First-principles data

| crystal | space group | functional | result |
|---|---|---|---|
| Ni9Fe2As | P4/mmm, no. 123 | PET-OMat-S (machine-learned potential) | volume of the unit cell 134.3 Å³; number of formula units Z 1 |
| ZrTiTa10 | C2/m | r2SCAN meta-GGA | volume of the unit cell 439.4 Å³; number of atoms in the cell 24; volume per atom 18.31 Å³ |
| Be4CdSSe4 | I-4m2, no. 119 | DFT (PBEsol) | volume of the unit cell (20 atoms) 363.6 Å³ |
| ScPtSn | F-43m | r2SCAN meta-GGA | volume of the unit cell 259.4 Å³; number of formula units Z 4; volume per atom 21.62 Å³ |